First-principles data

TiMo₁₅ intermetallic (Pm3̄m, cubic) by HISS+SOC => unit-cell volume (Z = 1) 244.9 Å³
double perovskite Sr₂LaBiO₆ by HSE => cell volume (Z = 2) 315.0 Å³
C40 TaSi₂ (P6₄22, hexagonal) by PET-OMat-S (machine-learned potential) => volume of the unit cell 132.3 Å³, number of formula units Z 3
collapsed tetragonal CaFe₂As₂ by PET-OMat-S (machine-learned potential) => unit cell volume (Z = 2) 165.5 Å³, volume per atom 16.55 Å³
barium gold nitride Ba₆Au₂N (P2₁/c, monoclinic) by r²SCAN => volume of the unit cell 701.3 Å³, number of atoms in the cell 18, volume per atom 38.96 Å³
As4 Ga3 In4 Sb3 (R3m, rhombohedral) by Hartree-Fock => unit cell volume (hexagonal axes, Z = 3) 1249 Å³, volume per atom 29.75 Å³
strontium calcium fluoride SrCa₂F₆ (P3̄1m, trigonal) by PET-OMat-S (machine-learned potential) => cell volume (9 atoms) 157.3 Å³
sodium lithium tantalum oxide NaLi₂TaO₄ (C2/m, monoclinic) by r²SCAN => cell volume (16 atoms) 171.7 Å³
wurtz-kesterite Ag₂ZnSiS₄ by DFT-LDA => unit cell volume 314.4 Å³, number of atoms in the cell 16, volume per atom 19.65 Å³
titanium niobium oxide TiNbO₄ (Cmmm, orthorhombic) by GGA-PBE => unit cell volume (12 atoms) 136.6 Å³, volume per atom 11.39 Å³
NbGa intermetallic (Cmcm, orthorhombic) by HSE => unit cell volume (Z = 4) 131.1 Å³
hafnium niobium tungsten oxide HfNbW₂O₈ (C2/m, monoclinic) by GGA-PBE => cell volume 285.7 Å³, number of formula units Z 2
tetragonal CaTiO₃ (I4/mcm, tetragonal) by SevenNet-l3i5+D3(BJ) (machine-learned potential) => unit-cell volume (Z = 4) 225.0 Å³, volume per atom 11.25 Å³
cubic KMnF₃ by GGA-PBE => unit cell volume 75.92 Å³, number of atoms in the cell 5
Ru₂Cu₇PtAl₄ intermetallic (Amm2, orthorhombic) by GGA-PBEsol => volume of the unit cell (Z = 2) 363.6 Å³
zinc tin telluride ZnSn₃Te₄ (Pm3̄m, cubic) by SevenNet-0 (machine-learned potential) => cell volume V 243.8 Å³, number of atoms in the cell 8